LDA gives intermetallic CoNi5 (#187) a unit cell volume (Z = 1) of 60.41 Å³ and a volume per atom of 10.07 Å³.
PET-MAD-S 1.6 (machine-learned potential) predicts that IrSb (iridium antimonide) (#225) has a unit cell volume of 160.7 Å³, a number of atoms in the cell of 8 and a volume per atom of 20.09 Å³.
r²SCAN+rVV10 gives CoAu2Te5 (cobalt gold telluride) (#10) a unit cell volume of 431.7 Å³ and a number of atoms in the cell of 16.
vdW-DF-cx predicts that AlInAsSb (#25) has a unit cell volume of 116.4 Å³ and a number of atoms in the cell of 4.